Computed values

DFT (r2SCAN) gives MoCoGa [F-43m] a cell volume of 173.9 Å³ and a number of atoms in the cell of 12. DFT (r2SCAN) gives YAgTe2 [P-421m] a volume of the unit cell (8 atoms) of 239.4 Å³.